Calculated properties

Formula & Space group & Case & Theory & Result \\
\hline
ZrHfSb & No. 62 & - & Eliashberg theory (on r2SCAN's linear response, with PBEsol's spin-orbit correction) & Sommerfeld coefficient γ (r2SCAN, SOC-corrected where applicable) 8.29 mJ/(mol K²); anisotropic Eliashberg Tc with the r2SCAN functional (incl. SOC correction, if any) 0.6 K; electron-phonon coupling constant λ 0.45; superconducting critical temperature T_c from the isotropic Eliashberg equations 0.5 K; clean-limit λ_L (r2SCAN, SOC-corrected where applicable) 85 nm; clean-limit coherence length (r2SCAN, with any SOC correction) 526 nm \\
AlGa3Sr3 & No. 12 & - & r2SCAN with the coupling to phonons & Sommerfeld coefficient γ (r2SCAN, SOC-corrected where applicable) 11.19 mJ/(mol K²) \\
Ti3Ni2Zn3 & R-3m & spin-orbit: if heavy & r2SCAN with the coupling to phonons & Sommerfeld coefficient γ (r2SCAN, SOC-corrected where applicable) 11.17 mJ/(mol K²) \\
In2Se & No. 164 & - & r2SCAN with the coupling to phonons & Sommerfeld coefficient γ (r2SCAN, SOC-corrected where applicable) 3.34 mJ/(mol K²) \\